1. monoclinic C8H10Cl2N6Zn [C2/c, No. 15]: r²SCAN+rVV10 distance to the convex hull 152 meV per atom, cohesive energy (E_coh) 4.62 eV/atom, crystallographic density Dx 1.87 g/cc
2. Cd2Nb2S7 [C2/m]: HSE06 average distance from Cd to its 6 nearest neighbors 2.913 Å
3. non-crystalline Al0.4Y0.21Si0.2Hf0.19O1.362N0.222: r2SCAN (remark: a learned potential made the glass) low-frequency dielectric constant 12.613
4. cubic Ba3SnS4 [Pm-3m, No. 221]: r²SCAN+rVV10 n-type DOS effective mass 0.91 mₑ, CB effective density of states at room temperature 2.2e+19 per cm³, energy difference between the first and second conduction bands 0.00 eV, mh* 0.16 mₑ, mh* (DOS) 0.14 mₑ, effective density of states for holes at room temperature 1.3e+18 per cm³
5. triclinic AuGaSiF6 [P1, No. 1]: r2SCAN volume 15.6 Å3/atom
6. rhombohedral Pt2Sn3 [R-3c, No. 167], Bi(Sn), on 1 of 18 sublattice sites: r2SCAN energy of substitution 0.44 eV
7. monoclinic Cs3Rb2AtO6 [C2/m, No. 12]: r2SCAN n-type DOS effective mass 0.74 mₑ, CB effective density of states at room temperature 1.6e+19 per cm³, energy difference between the first and second conduction bands 2.80 eV, mh* 6.3 mₑ, mh* (DOS) 16 mₑ, effective density of states for holes at room temperature 1.5e+21 per cm³
8. tetragonal RaSr2F6 [I4/mmm, No. 139], (1 0 0) face, 4.2 Å thin film: r2SCAN surface ionization energy 7.15 eV
9. tetragonal BaLa2MnS5 [I4/mcm, No. 140]: r2SCAN La NQCC (absolute value) 19.3 MHz, highest ν_NQR(La) 4.12 MHz, manganese electric field gradient (Vzz) -3.51 ×10²¹ V/m², quadrupole asymmetry parameter for manganese 0.00, Mn NQCC (absolute value) 28.0 MHz, highest ν_NQR(Mn) 8.41 MHz
10. rhombohedral GePTe3 [R-3, No. 148]: r²SCAN+D3(BJ) (remark: doubtful: it relaxed to a cell whose proportions differ from the given one's by over 8%) frequency of the lowest Γ-point optical mode (negative values denote imaginary frequencies) 31.69 1/cm
11. tetragonal MgVPt2 [P4/mmm, No. 123]: r2SCAN unsigned on-site spin magnetic moment (V, w/ SOC) 1.55 μ_B
12. Cs6Au2OCl2 [C2/m]: r²SCAN+rVV10 distance to the convex hull 87 meV per atom, cohesive energy (E_coh) 2.84 eV/atom, crystallographic density Dx 4.50 g/cc, E_form (SOC) -1.198 eV/atom
13. hexagonal Ca5Ga2Al3Sn [P-6m2, No. 187]: r2SCAN ratio of absorption cross-section to particle volume for a small sphere suspended in water at wavelengths of 400 to 700 nm 15 μm²/μm³, ratio of absorption cross-section to particle volume for a small sphere suspended in water at wavelengths of 700 to 1350 nm 4.4 μm²/μm³
14. cubic AgTi7 [Fm-3m, No. 225]: RPA@r²SCAN formation enthalpy 0.11 eV/atom
15. hexagonal RbVBr3 [P63/mmc, No. 194], +1.5% [1-100] uniaxial strain, lateral dimensions fixed: r2SCAN highest spin magnetic moment among all atomic sites 2.660 μ_B, strain energy 0.565 meV per atom, uniaxial stress (tension positive) 0.427 GPa [experiment: unstrained RbVBr3 (P63/mmc): ordered moment 1.53 μB (for V, neutron diffraction)]
16. tetragonal ReGa3 [P42/mnm, No. 136]: r2SCAN formation enthalpy -0.10 eV/atom